Simulation summary

Th3P2N2 [R-3m, rhombohedral]; AFQMC on the volume (with the RPA's size correction); volume by AFQMC 21.36 Å³ per atom; correction by AFQMC to the volume -1.3 %; bulk modulus by AFQMC 124 GPa